{"formula": "K6Hg3F14", "sg": "P3", "xc": "DFT-r2SCAN", "V/N [Å3/atom]": 19.4}